Calculations on C16H16CuN2O5 [P-1] with r2SCAN+rVV10 yield a volume of 9 Å3/atom.
Calculations on Lu2Ru3Si5 [P4/mnc] with r2SCAN yield a ρλ figure of merit along the worst transport axis of 71.8 ×10⁻¹⁶ Ω m².
With r2SCAN, we obtain for Zr6RhAl2 [P-62m] an ε′(633 nm) of 2.9 and an absorptive part ε_2 of the complex permittivity for 633 nm light of 23.
With r2SCAN, we obtain for V4SiTe8 [F-43m] (remark: doubtful) a lowest optical-branch frequency at the BZ center (negative for an imaginary mode) of -404.2 1/cm.
With r2SCAN with HSE06's shift, we obtain for glassy SbTe (atomic ratio Sb:Te = 38:62) (remark: a learned potential made the glass; this method failed a lab check: Tauc gap, between like materials) a computed optical band gap E_g from the Tauc plot of 0.630 eV.
With r2SCAN+rVV10, we obtain for B1 MgO (100) with a tetragonal FePd (001) overlayer (remark: this method failed a lab check: work of separation) a W_sep of 0.926 J m-2.
Calculations on amorphous Sb34Ge18Se25Te23 with r2SCAN (remark: a learned potential made the glass) yield a DC dielectric constant of 32.184.
With HSE06, we obtain for Na2SrHfS4 [P2/m] a computed band gap E_g of 2.2 eV.
With r2SCAN, we obtain for the (001) surface of ScPtGa2 [Cmcm] (ending in Ga over ScPt) a surface energy γ of 1.6 J m-2.
With r2SCAN+U, we obtain for FeRhO4 [P21/c] (remark: metallic, and in good metals electrons carry most of the heat) a bulk-to-shear modulus ratio of 2.24, a longitudinal sound velocity of 7.18 km s⁻¹, a shear wave velocity of 3.79 km s⁻¹, a v_m of 4.24 km s⁻¹, a characteristic Debye temperature Θ of 581 K and a minimum lattice contribution to the thermal conductivity of 1.7 W m⁻¹ K⁻¹.
Calculations on Ag12HgS6 [R-3] with HSE06 yield a heat of formation of -0.1 eV per atom.
With HISS, we obtain for Rb3LuF6 [C2/m] an effective mass of electrons of 0.54 m0.
With r2SCAN+U shifted to the HSE06 gap, we obtain for ZnMnAs2O7 [P21/c] a long-wavelength refractive index of 1.82, an optical permittivity ε_opt of 3.31, a n at 589 nm of 1.85, a static electronic birefringence of 0.026, a birefringence at 589 nm of 0.026 and an Abbe coefficient of 38.
With HISS, we obtain for LuAlWO6 [P312] a computed band gap E_g of 5.2 eV.
Calculations on YFeSb2 [P4/nmm] with r2SCAN + SOC yield a magnetic polarization J (spin only) of 0.39 T.
With r2SCAN+rVV10, we obtain for SrAs4 [P41212] a bulk-to-shear modulus ratio of 3.17, a longitudinal sound velocity of 3.33 km s⁻¹, a shear wave velocity of 1.57 km s⁻¹, a v_m of 1.77 km s⁻¹, a characteristic Debye temperature Θ of 170 K and a minimum lattice contribution to the thermal conductivity of 0.38 W m⁻¹ K⁻¹.